Calculated properties

half-Heusler LiCdAs (F-43m); r²SCAN; phonon free energy at 50 K: 31 meV atom⁻¹; phonon free energy at 100 K: 27 meV atom⁻¹; phonon free energy at 200 K: 7 meV atom⁻¹; phonon free energy at 298 K: -24 meV atom⁻¹; phonon free energy at 600 K: -161 meV atom⁻¹; phonon free energy at 1000 K: -401 meV atom⁻¹